{"formula": "HfPt₅Al", "sg": "P4/mmm", "xc": "r²SCAN", "maximum ρλ over the transport axes [×10⁻¹⁶ Ω m²]": 37.4}
{"formula": "ErAlGe", "sg": "Cmcm", "xc": "r²SCAN", "dip position in the reflection spectrum [nm]": 520, "dip reflectance [%]": 50}
{"formula": "tetragonal BiOCl", "sg": "P4/nmm", "xc": "HSE06+D3", "calculated minimum direct band gap [eV]": 4.19, "calculated band-gap energy (incl. SOC) [eV]": 3.27, "theoretical density [g/cm^3]": 8.02, "formation energy with respect to competing phases [meV per atom]": -119, "observed": "smallest direct gap = 3.5 eV (298 K, optical absorption), band gap = 3.2 eV (indirect), density = 7.752 g/cm³ (bismoclite, from X-ray cell)"}
{"formula": "K₃Ac₂PuS₆", "sg": "C2/m", "xc": "HSE", "calculated minimum direct band gap [eV]": 3.05}